DFT results

LiCa4In3 in #155; DFT (r2SCAN); conventional cell volume (hexagonal axes): 678.5 Å³; number of formula units Z: 3; volume per atom: 28.27 Å³
La6MgInC2 in #123; AM05; conventional cell volume (Z = 1): 284.0 Å³
Pb2Sb2O4ICl in #38; DFT (PBEsol); conventional cell volume: 402.0 Å³; number of formula units Z: 2
CoVS3 in #11; DFT (PBEsol); conventional cell volume: 143.1 Å³; number of atoms in the cell: 10
Mg2Pt2Ga in #12; HSEsol; conventional cell volume: 170.1 Å³; number of formula units Z: 2
chalcopyrite magnesium silicon arsenide; DFT (r2SCAN); conventional cell volume: 374.3 Å³; number of atoms in the cell: 16
CoGa2 in #123; DFT (r2SCAN); conventional cell volume: 43.82 Å³; number of atoms in the cell: 3; volume per atom: 14.61 Å³
potassium hexafluororhodate(IV) in #164; SevenNet-0 (machine-learned potential); conventional cell volume: 140.4 Å³; number of atoms in the cell: 9
TiW2Al in #225; DFT (PBE); conventional cell volume (Z = 4): 250.7 Å³
Ru2CuAl3 in P4/mmm; hybrid DFT (HSE06); conventional cell volume (6 atoms): 79.19 Å³; volume per atom: 13.20 Å³
Ir8Zn4GaSi3 in #1; DFT (r2SCAN); conventional cell volume (32 atoms): 425.3 Å³; volume per atom: 13.29 Å³
In2NSb in #156; DFT (PBE); conventional cell volume: 99.26 Å³; number of formula units Z: 1
Rh2PdIn4 in #139; DFT (r2SCAN); conventional cell volume (Z = 2): 262.4 Å³
TaNiPdAu in #22; BEEF-vdW; conventional cell volume: 246.9 Å³; number of formula units Z: 4
AuTe2I in #51; PET-MAD-S 1.6 (machine-learned potential); conventional cell volume (Z = 2): 254.6 Å³; volume per atom: 31.82 Å³
Al2In2P2AsSb in #6; DFT (LDA); conventional cell volume (8 atoms): 199.4 Å³
PtGaGe in #62; DFT (PBEsol); conventional cell volume: 211.2 Å³; number of atoms in the cell: 12
C5H8Se3 in C2/c; rVV10; conventional cell volume: 819.3 Å³; number of formula units Z: 4
BaNbBiO6 in P312; DFT (PBEsol); conventional cell volume: 147.7 Å³; number of atoms in the cell: 9
MgRhCuCdSb2 in #9; r2SCAN+rVV10; conventional cell volume: 482.2 Å³; number of atoms in the cell: 24
WC-type ZrSe; r2SCAN+rVV10; conventional cell volume: 39.86 Å³; number of atoms in the cell: 2
AlIn in #123; AM05; conventional cell volume (2 atoms): 42.02 Å³
ZrSn2 in Fddd; r2SCAN+rVV10; conventional cell volume: 540.5 Å³; number of atoms in the cell: 24
NiAl4 in #87; DFT (r2SCAN); conventional cell volume: 142.5 Å³; number of atoms in the cell: 10
MgMnFe2N in #123; MACE-MPA-0 (machine-learned potential); conventional cell volume (5 atoms): 57.55 Å³
Tl2Ga2S3Se in R3m; r2SCAN+D3(BJ); conventional cell volume (hexagonal axes): 608.0 Å³; number of formula units Z: 3
SrTiO3 in R3m; PET-OMAD-S (machine-learned potential); conventional cell volume (hexagonal axes, Z = 3): 176.9 Å³
Ti3Al in I4/mmm; DFT (PBEsol); conventional cell volume (Z = 2): 129.4 Å³
Ti3W2Si2C7 in R3m; DFT (PBEsol); conventional cell volume (hexagonal axes): 507.1 Å³; number of formula units Z: 3; volume per atom: 12.07 Å³
NbPtS2Se2 in #10; PBE+D3(BJ); conventional cell volume (Z = 1): 122.4 Å³; volume per atom: 20.39 Å³
MgSnSe2 in #99; rev-vdW-DF2; conventional cell volume: 109.1 Å³; number of atoms in the cell: 4
CuAl in #131; EAM (force field); conventional cell volume: 116.3 Å³; number of formula units Z: 4; volume per atom: 14.53 Å³